First-principles data

| crystal | space group | case | method | electronic heat capacity coefficient [mJ/(mol K²)] |
|---|---|---|---|---|
| corundum-type vanadium sesquioxide (V2O3) | - | at 9 GPa | PBEsol+DMFT | 64.05 |
| ScMo5 | P4/mmm | - | PBEsol+DMFT | 11.880 |